Q: What does DFT-r2SCAN give for Nb1 Ta4 W1 (#123)?
A: The unit-cell volume (6 atoms) is 105.7 Å³.

Task: estimate the EAM (force field) result for WMo (Pmm2).
Answer: unit-cell volume 126.9 Å³ and number of formula units Z 4

Task: estimate the DFT-PBE result for Si3 Ti3 V2 (#193).
Answer: unit-cell volume (16 atoms) 230.6 Å³

Task: estimate the r2SCAN+rVV10 result for ordered GeTe0.2Se0.8 (#8).
Answer: unit-cell volume 478.6 Å³, number of atoms in the cell 20 and volume per atom 23.93 Å³

Task: estimate the SCAN+rVV10 result for Sr2HgO3 (R-3m).
Answer: unit-cell volume (hexagonal axes, Z = 3) 338.5 Å³

Task: estimate the BEEF-vdW result for 2H-niobium disulfide.
Answer: unit-cell volume 125.1 Å³, number of atoms in the cell 6 and volume per atom 20.86 Å³

Q: What does DFT-r2SCAN give for Ge1 O12 S3 Zn1 (#161)?
A: The unit-cell volume (hexagonal axes) is 1275 Å³, the number of atoms in the cell is 102 and the volume per atom is 12.50 Å³.

Task: estimate the DFT-PBEsol result for B6 Ti5 (#65).
Answer: unit-cell volume (Z = 2) 216.0 Å³ and volume per atom 9.820 Å³

Q: What does DFT-PBEsol give for Au1 Ca2 Ir2 Ru1 (#12)?
A: The unit-cell volume (12 atoms) is 216.0 Å³.

Task: estimate the DFT-r2SCAN result for V4Mn5 (I4/mmm).
Answer: unit-cell volume (18 atoms) 208.2 Å³

Task: estimate the DFT-PBEsol result for Sc2As (P4/nmm).
Answer: unit-cell volume 115.7 Å³, number of atoms in the cell 6 and volume per atom 19.28 Å³

Task: estimate the DFT-r2SCAN result for Ir3 Mg2 Si1 (#166).
Answer: unit-cell volume (hexagonal axes, 18 atoms) 278.6 Å³

Q: What does PET-OMat-S (machine-learned potential) give for Br1 Cl2 Cs3 (#164)?
A: The unit-cell volume (Z = 1) is 234.4 Å³.

Q: What does MACE-MPA-0 (machine-learned potential) give for In2Al3BN6 (P3m1)?
A: The unit-cell volume (12 atoms) is 138.6 Å³.

Task: estimate the DFT-PBE result for Co2 Dy6 Ga1 (#71).
Answer: unit-cell volume (36 atoms) 867.2 Å³

Q: What does DFT-r2SCAN give for B1 Co6 (#57)?
A: The unit-cell volume (28 atoms) is 278.0 Å³.

Q: What does SevenNet-l3i5 (machine-learned potential) give for Mn2Sb (P4/nmm) (remark: not the ground state)?
A: The unit-cell volume is 99.75 Å³ and the number of formula units Z is 2.

Task: estimate the MACE-MPA-0 (machine-learned potential) result for Hg1 Mn1 Se2 (#166).
Answer: unit-cell volume (hexagonal axes, 12 atoms) 295.7 Å³

Task: estimate the GFN1-xTB (tight binding) result for As3 Ga4 Sb1 (#8).
Answer: unit-cell volume 809.3 Å³ and number of formula units Z 4

Task: estimate the SevenNet-0 (machine-learned potential) result for Nb2VMo (Fm-3m).
Answer: unit-cell volume 263.9 Å³ and number of formula units Z 4

Q: What does r2SCAN+U give for GdMnO3 (Pnma)?
A: The unit-cell volume (20 atoms) is 233.2 Å³.

Task: estimate the PET-OMat-S (machine-learned potential) result for C2 Cd1 O6 Zn1 (#148).
Answer: unit-cell volume (hexagonal axes) 326.6 Å³, number of formula units Z 3 and volume per atom 10.89 Å³

Task: estimate the DFT-r2SCAN result for Bi1 Ca3 H3 Sb2 Zn3 (#146).
Answer: unit-cell volume (hexagonal axes, 36 atoms) 719.4 Å³ and volume per atom 19.98 Å³

Q: What does PET-MAD-S 1.6 (machine-learned potential) give for In1 Mo1 N2 (#25) (remark: doubtful: it relaxed to a cell whose proportions differ from the given one's by over 8%)?
A: The unit-cell volume is 52.56 Å³ and the number of formula units Z is 1.

Task: estimate the DFT-PBEsol result for SrTaSbO6 (F-43m).
Answer: unit-cell volume 488.4 Å³ and number of atoms in the cell 36

Q: What does MACE-MPA-0 (machine-learned potential) give for Nb6ZrV2Cr3 (Cmmm)?
A: The unit-cell volume is 386.7 Å³ and the number of atoms in the cell is 24.

Q: What does rev-vdW-DF2 give for zirconium oxysulfide (ZrOS) (#186)?
A: The unit-cell volume is 96.10 Å³ and the number of atoms in the cell is 6.

Task: estimate the PET-MAD-S 1.6 (machine-learned potential) result for Sn4Se7S (R3m).
Answer: unit-cell volume (hexagonal axes) 956.8 Å³ and number of formula units Z 3

Q: What does DFT-r2SCAN give for In2PuO6 (P42/mnm)?
A: The unit-cell volume (18 atoms) is 241.4 Å³.

Task: estimate the HSE12s result for Pt2ZnGa2 (P-3m1).
Answer: unit-cell volume (5 atoms) 81.22 Å³

Task: estimate the DFT-PBEsol result for Sr2Zn3Ga4Sn (P-4m2).
Answer: unit-cell volume 209.4 Å³ and number of formula units Z 1

Q: What does PET-OMat-S+D3(BJ) (machine-learned potential) give for 1T-SnSe2 (P-3m1)?
A: The unit-cell volume (3 atoms) is 77.15 Å³.